Computed values

At the DFT-r2SCAN level, ZrFe6Al6 in Immm shows a principal component of the electric field gradient at the zirconium site of -3.07 ×10²¹ V/m², a zirconium electric field gradient (EFG) asymmetry parameter of 0.15, a magnitude of the Zr quadrupole coupling constant of 13.1 MHz and a highest Zr NQR frequency of 3.90 MHz.

According to DFT-r2SCAN, HfZrRh in P4/nmm has a principal component of the electric field gradient at the hafnium site of 8.45 ×10²¹ V/m², a hafnium electric field gradient (EFG) asymmetry parameter of 0.00, a magnitude of the Hf quadrupole coupling constant of 688 MHz, a highest Hf NQR frequency of 147 MHz, a principal component of the electric field gradient at the zirconium site of 2.76 ×10²¹ V/m² and a zirconium electric field gradient (EFG) asymmetry parameter of 0.00.

At the DFT-r2SCAN level, the rubidium sodium vanadium oxide RbNaV2O6 in C2/c, #15 shows a principal component of the electric field gradient at the rubidium site of -3.49 ×10²¹ V/m², a rubidium electric field gradient (EFG) asymmetry parameter of 0.41, a magnitude of the Rb quadrupole coupling constant of 11.3 MHz, a highest Rb NQR frequency of 5.79 MHz, a principal component of the electric field gradient at the sodium site of 0.53 ×10²¹ V/m² and a sodium electric field gradient (EFG) asymmetry parameter of 0.93.

At the r2SCAN+U level, CsAgNiF5 in Imma shows a principal component of the electric field gradient at the cesium site of 11.4 ×10²¹ V/m², a cesium electric field gradient (EFG) asymmetry parameter of 0.16, a magnitude of the Cs quadrupole coupling constant of 0.948 MHz, a highest Cs NQR frequency of 0.203 MHz, a principal component of the electric field gradient at the silver site of 3.46 ×10²¹ V/m² and a silver electric field gradient (EFG) asymmetry parameter of 0.21.

At the DFT-r2SCAN level, RhSbSe3 in Pnma, #62 shows a principal component of the electric field gradient at the rhodium site of 2.31 ×10²¹ V/m², a rhodium electric field gradient (EFG) asymmetry parameter of 0.83, a principal component of the electric field gradient at the antimony site of -22.5 ×10²¹ V/m², an antimony electric field gradient (EFG) asymmetry parameter of 0.15, a magnitude of the Sb quadrupole coupling constant of 295 MHz and a highest Sb NQR frequency of 88.1 MHz.

At the r2SCAN+rVV10 level, the silver titanium selenide Ag4TiSe4 in I-42m, #121 shows a principal component of the electric field gradient at the titanium site of 0.80 ×10²¹ V/m², a titanium electric field gradient (EFG) asymmetry parameter of 0.00, a magnitude of the Ti quadrupole coupling constant of 4.80 MHz, a highest Ti NQR frequency of 1.03 MHz, a principal component of the electric field gradient at the selenium site of -1.91 ×10²¹ V/m² and a selenium electric field gradient (EFG) asymmetry parameter of 0.44.

At the DFT-r2SCAN level, Hf4GeC2Bi in P-6m2, #187 shows a principal component of the electric field gradient at the bismuth site of -45.6 ×10²¹ V/m², a bismuth electric field gradient (EFG) asymmetry parameter of 0.00, a magnitude of the Bi quadrupole coupling constant of 465 MHz and a highest Bi NQR frequency of 77.5 MHz.

According to DFT-r2SCAN, intermetallic Nb2Co3Ru3 in Pmmm, #47 has a principal component of the electric field gradient at the niobium site of 0.94 ×10²¹ V/m², a niobium electric field gradient (EFG) asymmetry parameter of 0.19, a magnitude of the Nb quadrupole coupling constant of 7.27 MHz and a highest Nb NQR frequency of 1.21 MHz.